{"formula": "ordered Rb0.5K0.5O", "sg": "C2/c, No. 15", "xc": "PBEsol", "volume of the unit cell (16 atoms) [Å³]": 321.2, "volume per atom [Å³]": 20.08}
{"formula": "Ag8Cd15Al8RhO32", "sg": "I-4, No. 82", "xc": "r²SCAN", "unit-cell volume [Å³]": 1828, "number of atoms in the cell": 128}
{"formula": "Sc3Mn3Al7Si5", "sg": "P6_3/mmc, No. 194", "xc": "r²SCAN", "unit cell volume [Å³]": 528.5, "number of atoms in the cell": 36, "volume per atom [Å³]": 14.68}
{"formula": "InGaSeS2", "sg": "Cmc2_1, No. 36", "xc": "r2SCAN+rVV10", "unit-cell volume [Å³]": 466.8, "number of atoms in the cell": 20}
{"formula": "TaV4Mo", "sg": "F-43m, No. 216", "xc": "PET-OMAD-S (machine-learned potential)", "conventional cell volume (24 atoms) [Å³]": 340.3, "volume per atom [Å³]": 14.18}
{"formula": "MgCuZn3", "sg": "P3, No. 143", "xc": "r²SCAN", "volume of the conventional unit cell [Å³]": 952.2, "number of formula units Z": 13}
{"formula": "W5Re2C7", "sg": "Amm2, No. 38", "xc": "PBEsol", "unit cell volume [Å³]": 283.9, "number of formula units Z": 2}
{"formula": "Ba2AlBiO6", "sg": "Fm-3m, No. 225", "xc": "PBEsol", "conventional cell volume [Å³]": 532.5, "number of atoms in the cell": 40}
{"formula": "monoclinic BiMnO3", "sg": "C2/c, No. 15", "xc": "HSE06", "cell volume V [Å³]": 490.8, "number of atoms in the cell": 40}
{"formula": "Mn2CoNi", "sg": "I-4m2", "xc": "MEAM (force field)", "conventional cell volume [Å³]": 92.71, "number of atoms in the cell": 8}
{"formula": "YHf2Zr", "sg": "Pmm2, No. 25", "xc": "LDA", "unit cell volume [Å³]": 90.92, "number of atoms in the cell": 4, "volume per atom [Å³]": 22.73}
{"formula": "HfMnIr2", "sg": "Fm-3m, No. 225", "xc": "OFR2", "unit cell volume (16 atoms) [Å³]": 248.5}
{"formula": "CaY5", "sg": "Amm2, No. 38", "xc": "r²SCAN", "volume of the conventional unit cell [Å³]": 414.0, "number of formula units Z": 2}
{"formula": "MgCd2Se3", "sg": "Cc, No. 9", "xc": "PBEsol", "unit cell volume [Å³]": 658.3, "number of atoms in the cell": 24}
{"formula": "Ba2LaAsO6", "sg": "C2/m, No. 12", "xc": "MACE-MPA-0 (machine-learned potential)", "unit cell volume [Å³]": 306.3, "number of atoms in the cell": 20}
{"formula": "Ti2S", "sg": "P6_3/mmc, No. 194", "xc": "mBEEF", "unit cell volume [Å³]": 95.65, "number of formula units Z": 2}
{"formula": "NbCo", "sg": "P2/m, No. 10", "xc": "r²SCAN", "unit cell volume [Å³]": 83.26, "number of atoms in the cell": 6, "volume per atom [Å³]": 13.88}
{"formula": "SrCo3O6", "sg": "C2, No. 5", "xc": "r2SCAN+U", "cell volume (Z = 2) [Å³]": 238.2}
{"formula": "MgCo2O3", "sg": "P3m1, No. 156", "xc": "rigid-ion Morse (force field)", "remark": "not the ground state", "unit cell volume [Å³]": 72.30, "number of atoms in the cell": 6, "volume per atom [Å³]": 12.05}
{"formula": "ZnAl2SnP4", "sg": "I-4", "xc": "r2SCAN+rVV10", "volume of the conventional unit cell [Å³]": 341.6, "number of atoms in the cell": 16}
{"formula": "Hg2MoO4", "sg": "I4/mmm, No. 139", "xc": "PBE", "cell volume [Å³]": 213.8, "number of atoms in the cell": 14}
{"formula": "In3Ga2AlN3As3", "sg": "Cm, No. 8", "xc": "r²SCAN", "unit cell volume [Å³]": 449.1, "number of formula units Z": 2, "volume per atom [Å³]": 18.71}
{"formula": "Ca6RhAg5", "sg": "Cmmm, No. 65", "xc": "r²SCAN", "unit cell volume [Å³]": 575.0, "number of atoms in the cell": 24}
{"formula": "CrF3", "sg": "R-3c, No. 167", "xc": "AM05", "volume of the conventional unit cell (hexagonal axes, Z = 6) [Å³]": 294.2, "volume per atom [Å³]": 12.26}